formula, space group, theory, result
Ni2CuSn, F-43m, SCAN, conventional cell volume (16 atoms) 206.1 Å³
YOs4B4, P42/n, DFT (r2SCAN), conventional cell volume (18 atoms) 225.9 Å³; volume per atom 12.55 Å³
Fe3Co3Pt4, P3m1, EAM (force field), conventional cell volume 126.8 Å³; number of formula units Z 1
C8H12FNO4S, P-1, r²SCAN+rVV10, conventional cell volume (54 atoms) 477.4 Å³
CuGaO₈W₂, "C2/c, monoclinic", MACE-MPA-0 (machine-learned potential), conventional cell volume 548.1 Å³; number of formula units Z 4
Ca2Pd2Ga, C2/c, r²SCAN+rVV10, conventional cell volume 420.4 Å³; number of atoms in the cell 20
MoN, "I4/mmm, tetragonal", DFT-LDA, conventional cell volume 89.50 Å³; number of formula units Z 4
Ba₂MgSn₆, "P-3m1, trigonal", DFT (r2SCAN), conventional cell volume (9 atoms) 273.4 Å³; volume per atom 30.38 Å³
CrLiO₂, "C2/m, monoclinic", DFT (PBEsol), conventional cell volume (Z = 2) 67.78 Å³; volume per atom 8.473 Å³
Na2MgTiS4, I-4, r²SCAN+rVV10, conventional cell volume 393.0 Å³; number of formula units Z 2
ZnGeO3, C2/c, DFT (r2SCAN), conventional cell volume (40 atoms) 447.2 Å³; volume per atom 11.18 Å³
Ba3O2Te, Immm, r²SCAN+rVV10, conventional cell volume (12 atoms) 340.9 Å³
MgSi23, Pm-3n, DFT (r2SCAN), conventional cell volume 1059 Å³; number of atoms in the cell 48; volume per atom 22.06 Å³
BaBrSb, "Fdd2, orthorhombic", PET-OMat-S+D3(BJ) (machine-learned potential), conventional cell volume (Z = 8) 915.7 Å³
α-quartz O₂Si, "P3₂21, trigonal", SevenNet-0 (machine-learned potential), conventional cell volume 120.3 Å³; number of formula units Z 3
Fe₁₁Si, "Cmmm, orthorhombic", MACE-MPA-0 (machine-learned potential), conventional cell volume 280.8 Å³; number of atoms in the cell 24
OS₃Zn₄, "Pmn2₁, orthorhombic", vdW-DF3-opt2, conventional cell volume 278.1 Å³; number of formula units Z 2
Ca₄O₁₀Zr₃, "I4/mmm, tetragonal", DFT (r2SCAN), conventional cell volume 479.8 Å³; number of atoms in the cell 34
DyNa₂S₄Y, "P2/m, monoclinic", DFT (r2SCAN), conventional cell volume (Z = 1) 180.9 Å³; volume per atom 22.61 Å³
CsInSe₂, "I-4m2, tetragonal", DFT (r2SCAN), conventional cell volume (Z = 2) 266.7 Å³; volume per atom 33.33 Å³
Sr2AuCu, P21/m, DFT (r2SCAN), conventional cell volume 230.7 Å³; number of formula units Z 2
MgGaAl2, P4/mmm, DFT (r2SCAN), conventional cell volume 68.88 Å³; number of atoms in the cell 4
C₂InSnY₆, "Fm-3m, cubic", DFT (r2SCAN), conventional cell volume 941.9 Å³; number of atoms in the cell 40
Al₄LiMgO₁₆V₆, "R3m, rhombohedral", DFT (r2SCAN), conventional cell volume (hexagonal axes) 829.9 Å³; number of formula units Z 3